First-principles data

crystal  symmetry  method  result
orthorhombic Al2 Au1 Mg8  Immm  GGA-PBEsol  volume of the unit cell (Z = 2) 450.8 Å³
anti-NiAs-type NbN  -  mBEEF  volume of the unit cell (Z = 2) 41.95 Å³
bcc Fe  -  GGA-PBEsol  unit cell volume (2 atoms) 21.67 Å³
Rb2SnO2  P212121  HSEsol  volume of the conventional unit cell (Z = 4) 474.6 Å³
NaAgPbSnCl6  R3  N12-SX  unit cell volume (hexagonal axes) 875.5 Å³; number of atoms in the cell 30; volume per atom 29.18 Å³
monoclinic Bi1 Nb2 O8 Y1  P2  r2SCAN+rVV10  conventional cell volume 150.8 Å³; number of atoms in the cell 12; volume per atom 12.57 Å³
ZrSnS2Se2  Pm  PBE+D3(BJ)  unit-cell volume (Z = 1) 143.4 Å³
tetragonal Co1 H5 Mg2  I4/mmm  r²SCAN  cell volume (Z = 4) 252.8 Å³
Ba2SrLu4O9  R3  r2SCAN+D3(BJ)  cell volume V (hexagonal axes, 48 atoms) 752.4 Å³
tetragonal Li3 S2 Se1  P4/mmm  PET-OMat-S (machine-learned potential)  unit cell volume 96.60 Å³; number of formula units Z 1
monoclinic Ge1 Ru2 Si1  P2_1  PET-MAD-S 1.6 (machine-learned potential)  volume of the conventional unit cell 110.1 Å³; number of formula units Z 2
orthorhombic Li1 Na1 S6 Ta2  Amm2  GGA-PBEsol  volume of the unit cell 574.7 Å³; number of formula units Z 2; volume per atom 28.73 Å³
tetragonal Bi1 Cl6 Cs2 In1  P4/mmm  GGA-PBEsol  unit cell volume 336.6 Å³; number of formula units Z 1
tetragonal Au2 Sn1 Sr1 Zn1  I-4m2  r²SCAN  unit cell volume 231.8 Å³; number of atoms in the cell 10
trigonal Al1 C1 N1 Si1  P3m1  PET-OMat-S (machine-learned potential)  cell volume V (4 atoms) 42.36 Å³
KAgF3  Pnma  r²SCAN  volume of the conventional unit cell (Z = 4) 321.6 Å³; volume per atom 16.08 Å³
monoclinic Au2 K2 S5 Se1  C2  OFR2  volume of the unit cell (20 atoms) 515.8 Å³; volume per atom 25.79 Å³
Sr4NiPtCu2P4  Imm2  r2SCAN+SOC  unit cell volume 498.5 Å³; number of atoms in the cell 24
orthorhombic Nb1 Sn2  Fddd  r²SCAN  unit cell volume 1081 Å³; number of formula units Z 16; volume per atom 22.51 Å³
B20 RuSi  -  PET-OMat-S (machine-learned potential)  volume of the conventional unit cell (8 atoms) 106.1 Å³
trigonal Co2 Rh3 Ru1  P3m1  GGA-PBEsol  conventional cell volume (6 atoms) 75.52 Å³
rhombohedral C3 Ge2 Si4 Ta1  R3m  GFN1-xTB (tight binding)  unit cell volume (hexagonal axes) 425.1 Å³; number of formula units Z 3
In2SnSe  I-42d  HSE06+D3  cell volume (Z = 4) 505.1 Å³
zinc-blende BePo  F-43m  r2SCAN+rVV10  unit cell volume (Z = 4) 199.9 Å³; volume per atom 24.99 Å³
trigonal C3 Ga1 Li3  P-3m1  r2SCAN+rVV10  cell volume V (Z = 2) 172.6 Å³
Ca6SeS5  C2/m  r2SCAN+D3(BJ)-ATM  unit cell volume (24 atoms) 557.8 Å³; volume per atom 23.24 Å³
tetragonal Au2 In1 Lu2  P4/mbm  r²SCAN  volume of the conventional unit cell 221.1 Å³; number of formula units Z 2
α-IrSn4  -  r²SCAN  conventional cell volume (15 atoms) 350.1 Å³; volume per atom 23.34 Å³
trigonal Al6 Cu1 Pt3  P3m1  PET-OMAD-S (machine-learned potential)  volume of the unit cell (10 atoms) 156.0 Å³
rhombohedral La2 Mg1 S6 Si1  R-3  GGA-PBEsol  conventional cell volume (hexagonal axes, 30 atoms) 606.4 Å³
MnFe2Ni9  P4/mmm  PET-OMat-S (machine-learned potential)  unit-cell volume (12 atoms) 133.3 Å³
hexagonal In3 Nb3 Rh2  P-62m  r²SCAN  volume of the conventional unit cell (8 atoms) 145.6 Å³; volume per atom 18.20 Å³